compound & symmetry & method & remark & Pugh's ductility index (B/G) & longitudinal sound velocity [km/s] & transverse elastic wave velocity v$_t$ [km/s] & average acoustic velocity [km/s] & Debye temperature [K] & minimum lattice thermal conductivity κ$_{min}$ [W m-1 K-1] & lab value \\
\hline
HfF$_4$·3H$_2$O & P2$_1$/c & r2SCAN+rVV10 & - & 2.36 & 3.62 & 1.88 & 2.11 & 301 & 0.95 & - \\
MgFeO(PO$_4$) & Cc & r2SCAN+U & - & 1.93 & 7.55 & 4.18 & 4.65 & 623 & 1.8 & - \\
C$_{22}$H$_{20}$Ag$_2$F$_6$N$_4$O$_6$S$_2$ & P-1 & r2SCAN+rVV10 & - & 2.44 & 3.42 & 1.76 & 1.97 & 272 & 0.83 & - \\
Ti2Pt9Cu & P4/mmm & r2SCAN & metallic, and in good metals electrons carry most of the heat & 2.56 & 4.62 & 2.34 & 2.63 & 318 & 0.86 & - \\
LaMgRh$_2$Si$_2$ & P-3m1 & r2SCAN & metallic, and in good metals electrons carry most of the heat & 1.80 & 5.55 & 3.14 & 3.49 & 396 & 0.95 & - \\
Y$_2$Fe$_6$Co$_6$P$_7$ & P-6 & r2SCAN & metallic, and in good metals electrons carry most of the heat & 1.52 & 6.63 & 3.93 & 4.35 & 566 & 1.5 & - \\
BaAl$_2$SiS$_6$ & P1 & r2SCAN & - & 1.82 & 4.66 & 2.62 & 2.92 & 305 & 0.68 & - \\
MnRhPdZn & F-43m & r2SCAN & metallic, and in good metals electrons carry most of the heat & 2.51 & 5.13 & 2.61 & 2.93 & 362 & 0.99 & - \\
Sc$_3$Ru$_4$Sb & R-3m & r2SCAN & metallic, and in good metals electrons carry most of the heat & 2.28 & 5.65 & 2.97 & 3.32 & 391 & 1.0 & - \\
Na(ClO$_2$)F$_2$ & Cmcm & r2SCAN & - & 2.53 & 3.95 & 2.01 & 2.25 & 271 & 0.73 & - \\
Ag8AlSn2 & P-1 & r2SCAN & metallic, and in good metals electrons carry most of the heat & 4.26 & 3.56 & 1.51 & 1.70 & 193 & 0.53 & - \\
BaY$_2$Zn$_3$ & P4/mmm & r2SCAN & metallic, and in good metals electrons carry most of the heat & 1.80 & 3.82 & 2.16 & 2.40 & 242 & 0.52 & - \\
SrMg2Au2In & P-3m1 & r2SCAN & metallic, and in good metals electrons carry most of the heat & 2.09 & 3.32 & 1.80 & 2.00 & 209 & 0.47 & - \\
RbAg$_5$Se$_3$ & P4/nbm & r2SCAN & - & 3.38 & 2.79 & 1.29 & 1.45 & 152 & 0.37 & - \\
BaCu$_2$Ga$_2$Al & Cmcm & r2SCAN & metallic, and in good metals electrons carry most of the heat & 1.51 & 4.76 & 2.82 & 3.12 & 350 & 0.82 & - \\
LaRuSn2 & Cmcm & r2SCAN & metallic, and in good metals electrons carry most of the heat & 2.46 & 4.10 & 2.11 & 2.36 & 245 & 0.56 & - \\
YCu2GaGe & P4/nmm & r2SCAN & metallic, and in good metals electrons carry most of the heat & 1.90 & 5.12 & 2.85 & 3.17 & 370 & 0.92 & - \\
Ni9RuAl2 & P4/mmm & r2SCAN & metallic, and in good metals electrons carry most of the heat & 2.06 & 6.30 & 3.42 & 3.82 & 508 & 1.5 & - \\
Ta$_7$Nb$_2$ & P-3m1 & r2SCAN & metallic, and in good metals electrons carry most of the heat & 3.18 & 4.33 & 2.04 & 2.30 & 261 & 0.68 & - \\
TiOF$_2$ & C222$_1$ & r2SCAN+rVV10 & - & 1.56 & 5.69 & 3.34 & 3.71 & 481 & 1.3 & - \\
rock-salt TmSb & - & r2SCAN+rVV10 & metallic, and in good metals electrons carry most of the heat & 1.55 & 3.88 & 2.29 & 2.53 & 248 & 0.51 & Debye temperature 237 K \\
PtCu$_3$Au$_2$ & Cmmm & r2SCAN & metallic, and in good metals electrons carry most of the heat & 3.49 & 3.98 & 1.81 & 2.04 & 252 & 0.72 & - \\
W$_2$Ir$_3$Ga & P4/mmm & r2SCAN & metallic, and in good metals electrons carry most of the heat & 1.93 & 5.23 & 2.89 & 3.22 & 393 & 1.0 & - \\
BiSb2As & R3m & r2SCAN+rVV10 & metallic, and in good metals electrons carry most of the heat & 1.97 & 2.69 & 1.48 & 1.65 & 157 & 0.32 & - \\